First-principles data

compound; space group; case; functional; remark; formation energy per atom [eV/atom]
CaInGaTe4; I-4, tetragonal; -; GGA-PBEsol; -; -0.6
KSeO2F; P21/m, monoclinic; -; r²SCAN+rVV10; -; -1.7
Mn6BSi2; P-62m, hexagonal; ferromagnetic; SCAN; -; -0.3
FeSiP3O11; R-3c, rhombohedral; -; r²SCAN+U; -; -2.5
LiTl2AsF6; Fm-3m, cubic; -; r2SCAN meta-GGA; -; -2.2
AuInTe2; I-42m, tetragonal; -; optPBE-vdW; doubtful: it includes the strain energy of another functional's geometry; -0.2
YReFe2B2; R-3m, rhombohedral; -; r2SCAN meta-GGA; -; -0.3
lacunar spinel GaV4Se8; F-43m, cubic; -; revPBE; -; -0.7
Ca2ZnIn8; P4/mmm, tetragonal; -; r2SCAN meta-GGA; -; -0.3
Zn8Ga6Al; R-3, rhombohedral; -; r2SCAN meta-GGA; -; 0.1
LaPd2Sn; R-3m, rhombohedral; -; optB86b-vdW; -; -0.8
Mg2Ir5GeB2; P4/mbm; -; r2SCAN meta-GGA; -; -0.5
Ga8SbAs7; F-43m; -; r2SCAN meta-GGA; -; -0.4
CsSmCdSe3; Cmcm, orthorhombic; -; optB86b-vdW; -; -1.4
NbAg7; Fm-3m, cubic; -; WC; -; 0.3
Rh3BiH; Pm-3m, cubic; -; r2SCAN meta-GGA; -; -0.1
Ir2CoNi; C2/m, monoclinic; -; HSE06 hybrid DFT; -; -0.1
CuSc2SeS3; R-3m, rhombohedral; -; r2SCAN meta-GGA; -; -1.5
V8AlGe2; C2/m, monoclinic; -; WC; doubtful: it includes the strain energy of another functional's geometry; -0.2
Ca5Ge3; I4/mcm, tetragonal; -; r2SCAN meta-GGA; -; -0.7
Mg2InNbO6; R3; -; MACE-MPA-0 (machine-learned potential); -; -2.5
La23Mg4Rh7; P63mc, hexagonal; -; r2SCAN meta-GGA; -; -0.4
MgZn6Ga12; R-3, rhombohedral; -; r2SCAN meta-GGA; -; 0.1
Ba2PbNpO6; C2/m, monoclinic; -; r2SCAN meta-GGA; -; -2.8